Simulation summary

Formula & Space group & Case & Theory & Result \\
\hline
monoclinic FrRh$_5$S$_8$ & C2/m & - & r²SCAN & calculated band gap E$_g$ 0.6 eV \\
tetragonal molybdenum nickel boride & - & - & r²SCAN & average Bader volume of Mo 12.2 Å3; average Bader volume of Ni 10.4 Å3; average Bader volume of B 8.3 Å3 \\
double perovskite CuO$_6$OsSr$_2$(001) slab & - & CuOsO$_4$-terminated, with O beneath and, on the other side, O-terminated, with 2 Sr beneath & r²SCAN & mean E$_{surf}$ 1.03 J m-2; average isotropic surface stress (positive = tensile) 1.3 N/m \\
Zr3CSb & Cmcm & - & r²SCAN & mean atomic volume 19 Å³/atom \\
rhombohedral Al$_3$Ga$_3$InP$_7$ & R3m & - & PBEsol & softest optical mode frequency at q = 0 (negative if unstable) 41.36 1/cm \\
orthorhombic AgBa$_4$Zn$_3$(010) slab & Pmm2 & Ba$_2$AgZn-terminated, with Ba$_2$Zn$_2$ beneath & r²SCAN & workfunction 2.4 eV \\
rhombohedral CoLa$_2$Sr & R$\bar{3}$m & - & r²SCAN & position of the reflectivity dip 550 nm; reflectance R(λ$_{dip}$) 52 % \\
CaCoRuO6 & P312 & - & r2SCAN+U & Curie–Weiss temperature -8.9 K \\
orthorhombic AlRuW$_2$ & Cmmm & - & rSCAN & mean atomic volume 15 Å³/atom \\
tetragonal Ag$_9$Pd & P4/m & - & SevenNet-0 (machine-learned potential) & K$_0$ 95 GPa \\
tetragonal Cs$_3$F$_7$Ru & P4/mbm & - & r²SCAN & separation of the two highest valence bands in the VBM spin channel 0.00 eV; energy spacing ΔE between the α- and β-spin valence-band tops 0.71 eV \\
Cs5AsS4Br2 & Amm2 & - & r2SCAN+rVV10 & average Bader volume of Cs 39.6 Å3; average Bader volume of As 14.7 Å3; average Bader volume of S 38.2 Å3; average Bader volume of Br 44.3 Å3 \\